Q: What does r2SCAN+U give for NiV2O6 (space group P-31m)?
A: The mean Bader basin volume (Ni) is 8.8 Å³, the mean Bader basin volume (V) is 6.1 Å³ and the mean Bader basin volume (O) is 11.2 Å³.

Q: What does DFT (r2SCAN) give for ScTaCr$_{4}$ (space group #216)?
A: The mean Bader basin volume (Sc) is 9.9 Å³, the mean Bader basin volume (Ta) is 17.4 Å³ and the mean Bader basin volume (Cr) is 14.2 Å³.